DFT results

- Mn12Zn3InC4 (space group Im-3m): PBE total magnetic moment 27.10 μB/formula unit
- InMnVH6 (space group P312): LDA total spin moment 0.00 μB/formula unit